DFT results

At the CHGNet 0.3.0 (machine-learned potential) level, LaRu$_2$Si$_2$ (I4/mmm, No. 139) shows a unit-cell volume of 180.2 Å³ and a number of formula units Z of 2.

According to HSE06, In4Co4BiSb3 (P-43m) has a unit-cell volume of 232.9 Å³ and a number of atoms in the cell of 12.

According to r²SCAN, Sr2Ca3O5 (R-3m) has a unit-cell volume (hexagonal axes) of 449.1 Å³ and a number of formula units Z of 3.

At the r²SCAN level, H$_2$Mn$_2$Ti$_3$ (I4/mmm, No. 139) shows a unit-cell volume (14 atoms) of 158.5 Å³ and a volume per atom of 11.32 Å³.